crystal & space group & functional & result \\
\hline
Hg3PtSe2F6 & P-3m1, No. 164 & r²SCAN+D4 & unit cell volume 234.7 Å³; number of atoms in the cell 12 \\
Ti2InSi & P4/mmm & DFT-PBEsol & unit cell volume (Z = 1) 64.90 Å³ \\
Zr2TaRh9 & P-3m1, No. 164 & DFT (r2SCAN) & unit cell volume (12 atoms) 178.9 Å³; volume per atom 14.91 Å³ \\
SnGe2Si & Pc, No. 7 & DFT (r2SCAN) & unit cell volume 1970 Å³; number of formula units Z 20 \\
Ca2ZrTiO6 & P4mm, No. 99 & SevenNet-0 (machine-learned potential) & unit cell volume 141.8 Å³; number of formula units Z 1 \\
cubic perovskite BaMoO3 & - & r²SCAN+rVV10 & unit cell volume (5 atoms) 66.00 Å³; volume per atom 13.20 Å³ \\
Li2ZnSiS2Se2 & C2, No. 5 & vdW-DF3-opt2 & unit cell volume 328.9 Å³; number of formula units Z 2 \\
SnSe2 & R-3m, No. 166 & DFT (LDA) & unit cell volume (hexagonal axes) 225.3 Å³; number of atoms in the cell 9 \\
Mo2N & R-3m & PET-MAD-S 1.6 (machine-learned potential) & unit cell volume (hexagonal axes, Z = 3) 107.3 Å³; volume per atom 11.92 Å³ \\
ordered Hg0.2Cd0.8S & I-4, No. 82 & hybrid DFT (HSE06) & unit cell volume (20 atoms) 513.0 Å³ \\
Zn3CdF8 & Pm-3m, No. 221 & revPBE+D3(BJ) & unit cell volume 139.5 Å³; number of formula units Z 1; volume per atom 11.63 Å³ \\
hexagonal La2O3 & - & PET-MAD-S 1.6 (machine-learned potential) & unit cell volume (5 atoms) 81.51 Å³ \\
Li2CoSiO4 & I-4 & r²SCAN+U & unit cell volume 164.2 Å³; number of atoms in the cell 16 \\
TiCo5Ge4 & P4/mmm, No. 123 & DFT-PBEsol & unit cell volume (10 atoms) 120.6 Å³ \\
Sc3HfSn2C2 & P3m1, No. 156 & DFT (LDA) & unit cell volume (Z = 1) 136.0 Å³; volume per atom 17.00 Å³ \\
Ti5Ge2Si2 & Cmce, No. 64 & DFT (r2SCAN) & unit cell volume (Z = 4) 570.6 Å³; volume per atom 15.85 Å³ \\
Si4GeC3 & P-43m, No. 215 & optB88-vdW & unit cell volume 103.4 Å³; number of formula units Z 1 \\
CaMgRh2O5 & Pnma, No. 62 & DFT (r2SCAN) & unit cell volume (72 atoms) 769.0 Å³; volume per atom 10.68 Å³ \\
BiIrS3 & Pnma, No. 62 & r²SCAN+D4 & unit cell volume 401.2 Å³; number of formula units Z 4 \\
LiNCO & Cmcm, No. 63 & DFT (r2SCAN) & unit cell volume (Z = 4) 172.7 Å³; volume per atom 10.80 Å³ \\
La6RhIr2N & R3, No. 146 & DFT (r2SCAN) & unit cell volume (hexagonal axes) 840.0 Å³; number of atoms in the cell 30; volume per atom 28.00 Å³ \\
BaRu2Si2 & I4/mmm, No. 139 & DFT-PBE & unit cell volume (10 atoms) 207.8 Å³; volume per atom 20.78 Å³ \\
Ba2CuFe2F14 & C2/c, No. 15 & r²SCAN+U & unit cell volume 1085 Å³; number of formula units Z 4; volume per atom 14.28 Å³ \\
CoAgZn6 & P-6m2, No. 187 & DFT (r2SCAN) & unit cell volume 110.5 Å³; number of formula units Z 1 \\